Calculated properties

compound, space group, theory, estimated energy of Ce³⁺'s 5d-4f emission [eV]
rubidium gadolinium scandium oxide (Rb₂GdScO₄), P2/c, "an estimate of Ce³⁺'s light (r2SCAN+U ΔSCF and a learned potential's force constants, scaled to measurement)", 1.71